## MgCo2O4 (space group Fd-3m), temperature: 300
DFT (r2SCAN) results
largest principal value of the r2SCAN BTE lattice thermal conductivity tensor at 300 K: 64.28 W m⁻¹ K⁻¹
average lattice thermal conductivity κ_L at 300 K without isotope scattering (Boltzmann transport equation, r2SCAN): 65.04 W m⁻¹ K⁻¹
Γ_4ph/Γ_total of heat-carrying phonons at 300 K (r2SCAN, BTE): 2.0 %
cutoff MFP giving half of the total lattice thermal conductivity at 300 K by the BTE with the r2SCAN meta-GGA: 199.9 nm
κ_L along a at 300 K (BTE, r2SCAN): 64.28 W m⁻¹ K⁻¹
lattice thermal conductivity along the b axis at 300 K (BTE, r2SCAN): 64.28 W m⁻¹ K⁻¹